Calculated properties

Formula	Symmetry	Method	Result
Cs3LiPb4	R3m	DFT-PBE	cell volume (hexagonal axes) 1274 Å³; number of formula units Z 3; volume per atom 53.10 Å³
ZrRuCoGa	F-43m	DFT-HSE06	conventional cell volume 230.3 Å³; number of atoms in the cell 16
InTe2	P-3m1	DFT-PBEsol	conventional cell volume 88.19 Å³; number of atoms in the cell 3; volume per atom 29.40 Å³
NbW3MoC5	P3m1	DFT-PBEsol	unit cell volume 104.5 Å³; number of formula units Z 1